DFT results

According to r2SCAN meta-GGA, Fe5Pt6Cu (Cmmm, orthorhombic) has a mean Fe Bader volume of 9.9 Å3, a mean Pt Bader volume of 17.8 Å3 and a mean Cu Bader volume of 10.4 Å3.